Calculated properties

[r2SCAN+U] monoclinic Na2CoGeO4 [Pc, monoclinic]: magnetisation = 0.33 T
[r2SCAN meta-GGA] cubic HfFeSb [F-43m, cubic]: magnetisation = 0.20 T, spin polarisation at Fermi level = -100 %
[r2SCAN+rVV10] triclinic C24H24FeN6O2S2 [P-1, triclinic]: magnetisation = 0.082 T
[r2SCAN+rVV10] monoclinic NaCeNiSe3 [P2_1/m, monoclinic]: magnetisation = 0.17 T, spin polarisation at Fermi level = 79 %
[r2SCAN meta-GGA] tetragonal YTi2Co3 [P4/mmm, tetragonal]: magnetisation = 0.28 T, spin polarisation at Fermi level = 52 %
[r2SCAN meta-GGA] trigonal Sr3Al2HfO9 [P-3m1, trigonal]: magnetisation = 0.13 T, spin polarisation at Fermi level = -88 %
[r2SCAN meta-GGA] tetragonal Ni12IrGe3 [P4/mmm, tetragonal]: magnetisation = 0.30 T, spin polarisation at Fermi level = -50 %
[r2SCAN meta-GGA] tetragonal CrNi15Cu4 [P4/mmm, tetragonal]: magnetisation = 0.41 T, spin polarisation at Fermi level = -51 %
[r2SCAN meta-GGA] monoclinic FeNi5Pd6 [P2/m, monoclinic]: magnetisation = 0.72 T, spin polarisation at Fermi level = -71 %
[r2SCAN+U+rVV10] monoclinic Rb3PbCr2Br9 [Cm, monoclinic]: magnetisation = 0.19 T
[r2SCAN meta-GGA] hexagonal Y5Sn3 [P6_3/mcm, hexagonal]: magnetisation = 0.017 T, spin polarisation at Fermi level = 1 %
[r2SCAN meta-GGA] Gd2MgNi2 [P4/mbm]: magnetisation = 0.00 T, size of the spin polarisation at Fermi level = 0.00 %, lead of parallel spins over the best other order = -16 meV per magnetic atom
[r2SCAN+rVV10] monoclinic Tl3Cr2ZrSe6 [C2/m, monoclinic]: magnetisation = 0.28 T, spin polarisation at Fermi level = 88 %
[r2SCAN+rVV10] triclinic C28H28CuN14 [P-1, triclinic]: magnetisation = 0.018 T
[r2SCAN meta-GGA] tetragonal FeCoZn [I4mm, tetragonal]: magnetisation = 1.48 T, spin polarisation at Fermi level = -62 %
[r2SCAN meta-GGA] cubic Co2FeSi [Fm-3m, cubic]: magnetisation = 1.59 T, spin polarisation at Fermi level = 70 %; vs experiment: saturation magnetisation 1.546 T (bulk)
[r2SCAN meta-GGA] trigonal SrCaCuF6 [P-31c, trigonal]: magnetisation = 0.084 T
[r2SCAN+U+rVV10] monoclinic CsK2CrCl8 [P2/m, monoclinic]: magnetisation = 0.079 T, spin polarisation at Fermi level = 93 %
[r2SCAN meta-GGA] NbVCr [Imma] (remark: the magnetic order is undecided): magnetisation = 0.00 T, size of the spin polarisation at Fermi level = 0.00 %, lead of parallel spins over the best other order = 0.0 meV per magnetic atom
[r2SCAN+rVV10] rhombohedral Ag3ZrBr8 [R-3m, rhombohedral]: magnetisation = 0.034 T, spin polarisation at Fermi level = -72 %
[r2SCAN meta-GGA] Rb3Li2AgF9 [P-3m1]: magnetisation = 0.052 T, spin polarisation at Fermi level = 100 %
[r2SCAN-L] monoclinic Ca6Pd5 [C2/m, monoclinic]: magnetisation = 0.00 T, size of the spin polarisation at Fermi level = 0.00 %
[r2SCAN meta-GGA] NaCa2PuF8 [I4/mmm]: magnetisation = 0.35 T
[r2SCAN meta-GGA] trigonal SrPuNi2P2 [P-3m1, trigonal]: magnetisation = 0.50 T, spin polarisation at Fermi level = 72 %